| Compound | Space group | Method | Result |
|---|---|---|---|
| AgLa2Sn3 | Cm | r2SCAN | volume of the conventional unit cell (12 atoms) 331.3 Å³ |
| BaSrV2O6 | P-6m2 | PBEsol | cell volume V 128.9 Å³; number of formula units Z 1; volume per atom 12.89 Å³ |